At the DFT-r2SCAN level, ScKTe2 (P6_3/mmc) shows a theoretical VBM–CBM gap of 1.2 eV. At the DFT-r2SCAN level, CaTe3O8 (C2/c) shows an average Bader volume per Ca atom of 11.8 Å^3, an average Bader volume per Te atom of 13.6 Å^3 and an average Bader volume per O atom of 13.6 Å^3. According to DFT-r2SCAN, Ir3HfSc2 (Cmmm) has an average Bader charge of Sc of 1.64 e, an average Bader charge of Hf of 1.80 e and an average Bader charge of Ir of -1.69 e. According to DFT-r2SCAN, TcCaF6 (R-3) has a m_h (∥ ab) of 26 m₀. At the r²SCAN+rVV10 level, LaNiO3 (R-3c) shows a DOS within ~0.4 eV of E_F of 0.276 states/eV per atom. At the DFT (LDA) level, AlCdSbTe (R3m) shows a theoretical E_g (direct) of 0.999 eV. At the DFT (LDA) level, thortveitite-type Sc2Ge2O7 (C2/m) (at a pressure of 9 GPa) shows an atomic volume of 11 A^3/atom. At the DFT-r2SCAN level, MnZrGeN3 (P1) shows an atomic volume of 12 A^3/atom.